First-principles data

Formula	Space group	Theory	Computed insulating-spin bandgap [eV]
Mn3PaSe6	R3	r2SCAN meta-GGA	1.95
AmOAt	P4/nmm, No. 129	r²SCAN+rVV10	3.01
GaRh5S8	F-43m	r2SCAN meta-GGA	0.80
K11Mn4O16	I-42m, No. 121	r²SCAN+U	3.87
BaHf2F11	Ibam, No. 72	r2SCAN meta-GGA	7.91
BaLaIrO6	P312, No. 149	r2SCAN meta-GGA	0.93
FePuF6	P-1, No. 2	r²SCAN+U	4.41
SrFeF6	R-3m, No. 166	r²SCAN+U	3.47